Simulation summary

DFT-r2SCAN run on LiYbPd2Sn4 (Amm2), 119Sn Mössbauer spectrum finished: average Mössbauer isomer shift (IS) referenced to CaSnO₃ or SnO₂ = 2.04 mm/s
DFT-r2SCAN run on Ba₃Rh₂Sn₂ (Pbcm), tin-119 Mössbauer spectra finished: average Mössbauer isomer shift (IS) referenced to CaSnO₃ or SnO₂ = 1.89 mm/s
DFT-r2SCAN run on Y₄ZnSn₃ (Pmm2), tin-119 Mössbauer spectra finished: average Mössbauer isomer shift (IS) referenced to CaSnO₃ or SnO₂ = 1.84 mm/s
DFT-r2SCAN run on CoPd₁₂Sn₃ (P4/mmm), tin-119 Mössbauer spectra finished: average Mössbauer isomer shift (IS) referenced to CaSnO₃ or SnO₂ = 1.68 mm/s
r2SCAN+rVV10 run on MnSn₂Se₃ (Pnma), tin-119 Mössbauer spectra finished: average Mössbauer isomer shift (IS) referenced to CaSnO₃ or SnO₂ = 3.63 mm/s
DFT-r2SCAN run on Ba₂Pd₄AgSn₃ (P4̄m2), tin-119 Mössbauer spectra finished: average Mössbauer isomer shift (IS) referenced to CaSnO₃ or SnO₂ = 1.93 mm/s
r2SCAN+rVV10 run on PbSn₃Te₄ (Cmmm), tin-119 Mössbauer spectra finished: average Mössbauer isomer shift (IS) referenced to CaSnO₃ or SnO₂ = 3.54 mm/s
DFT-r2SCAN run on Hf2Ni3Sn2 (R3m), 119Sn Mössbauer spectrum finished: average Mössbauer isomer shift (IS) referenced to CaSnO₃ or SnO₂ = 1.33 mm/s
DFT-r2SCAN run on Sr₂Ir₃PdSn₄ (P4̄m2), tin-119 Mössbauer spectra finished: average Mössbauer isomer shift (IS) referenced to CaSnO₃ or SnO₂ = 1.64 mm/s
DFT-r2SCAN run on La₂Pd₃CuSn₄ (P4̄m2), tin-119 Mössbauer spectra finished: average Mössbauer isomer shift (IS) referenced to CaSnO₃ or SnO₂ = 1.74 mm/s
DFT-r2SCAN run on La₂Ir₄AuSn₃ (P4̄m2), tin-119 Mössbauer spectra finished: average Mössbauer isomer shift (IS) referenced to CaSnO₃ or SnO₂ = 1.57 mm/s
r2SCAN+rVV10 run on BaSn4Sb2 (R-3m), 119Sn Mössbauer spectrum finished: average Mössbauer isomer shift (IS) referenced to CaSnO₃ or SnO₂ = 2.93 mm/s
DFT-r2SCAN run on InSn4 (Cmmm), 119Sn Mössbauer spectrum finished: average Mössbauer isomer shift (IS) referenced to CaSnO₃ or SnO₂ = 2.55 mm/s
r2SCAN+rVV10 run on AuSn₂Se₄ (Cc), tin-119 Mössbauer spectra finished: average Mössbauer isomer shift (IS) referenced to CaSnO₃ or SnO₂ = 2.25 mm/s
DFT-r2SCAN run on Rb₂LiSn₄ (P1̄), tin-119 Mössbauer spectra finished: average Mössbauer isomer shift (IS) referenced to CaSnO₃ or SnO₂ = 2.34 mm/s